Calculated properties

formula, symmetry, theory, result
YZr5O12, P1, r²SCAN, average on-site harmonic force constant for yttrium 221 N/m; average on-site harmonic force constant for zirconium 323 N/m; average on-site harmonic force constant for oxygen 197 N/m
Ag2Zn2TeO6, C2/m, r²SCAN, average on-site harmonic force constant for silver 116 N/m; average on-site harmonic force constant for zinc 141 N/m; average on-site harmonic force constant for tellurium 703 N/m; average on-site harmonic force constant for oxygen 213 N/m
BaBiO2I, Cmcm, r²SCAN, average on-site harmonic force constant for barium 93 N/m; average on-site harmonic force constant for bismuth 230 N/m; average on-site harmonic force constant for oxygen 132 N/m; average on-site harmonic force constant for iodine 34 N/m
Cu2HfTeSeS, C2/m, r²SCAN, average on-site harmonic force constant for copper 74 N/m; average on-site harmonic force constant for hafnium 191 N/m; average on-site harmonic force constant for tellurium 128 N/m; average on-site harmonic force constant for selenium 140 N/m; average on-site harmonic force constant for sulfur 137 N/m
MnInHfS3, Cmcm, r²SCAN, average on-site harmonic force constant for manganese 93 N/m; average on-site harmonic force constant for indium 20 N/m; average on-site harmonic force constant for hafnium 144 N/m; average on-site harmonic force constant for sulfur 124 N/m
HgP2, Pna2_1, r²SCAN, average on-site harmonic force constant for mercury 74 N/m; average on-site harmonic force constant for phosphorus 189 N/m
MgGaAlTe4, I-4, r2SCAN+rVV10, average on-site harmonic force constant for magnesium 78 N/m; average on-site harmonic force constant for gallium 128 N/m; average on-site harmonic force constant for aluminum 135 N/m; average on-site harmonic force constant for tellurium 107 N/m
Mg2MnSc2S6, C2/m, r²SCAN, average on-site harmonic force constant for magnesium 71 N/m; average on-site harmonic force constant for manganese 66 N/m; average on-site harmonic force constant for scandium 133 N/m; average on-site harmonic force constant for sulfur 113 N/m
orthorhombic CaZrO3, Pnma, r²SCAN, average on-site harmonic force constant for calcium 119 N/m; average on-site harmonic force constant for zirconium 354 N/m; average on-site harmonic force constant for oxygen 174 N/m
Sr3Cr2TiO9, C2, r2SCAN+U, average on-site harmonic force constant for strontium 107 N/m; average on-site harmonic force constant for chromium 364 N/m; average on-site harmonic force constant for titanium 313 N/m; average on-site harmonic force constant for oxygen 184 N/m
BiAsO3, P2_1/c, r²SCAN, average on-site harmonic force constant for bismuth 182 N/m; average on-site harmonic force constant for arsenic 428 N/m; average on-site harmonic force constant for oxygen 189 N/m
α-SrCN2, -, r²SCAN, average on-site harmonic force constant for strontium 105 N/m; average on-site harmonic force constant for carbon 854 N/m; average on-site harmonic force constant for nitrogen 475 N/m
ordered SrAgSb0.5P0.5, P-6m2, r2SCAN+rVV10, average on-site harmonic force constant for strontium 61 N/m; average on-site harmonic force constant for silver 72 N/m; average on-site harmonic force constant for antimony 133 N/m; average on-site harmonic force constant for phosphorus 68 N/m
SrBi2O6, P6_3/mcm, r²SCAN, average on-site harmonic force constant for strontium 85 N/m; average on-site harmonic force constant for bismuth 468 N/m; average on-site harmonic force constant for oxygen 175 N/m
Cs2VO(P2O7), Pnma, r2SCAN+U, average on-site harmonic force constant for cesium 29 N/m; average on-site harmonic force constant for vanadium 589 N/m; average on-site harmonic force constant for phosphorus 1012 N/m; average on-site harmonic force constant for oxygen 347 N/m
moskvinite-(Y) (KNa2YSi6O15), -, r²SCAN, average on-site harmonic force constant for potassium 27 N/m; average on-site harmonic force constant for sodium 58 N/m; average on-site harmonic force constant for yttrium 259 N/m; average on-site harmonic force constant for silicon 765 N/m; average on-site harmonic force constant for oxygen 351 N/m
Hf2MoO6, P-1, r2SCAN+U, average on-site harmonic force constant for hafnium 362 N/m; average on-site harmonic force constant for molybdenum 400 N/m; average on-site harmonic force constant for oxygen 226 N/m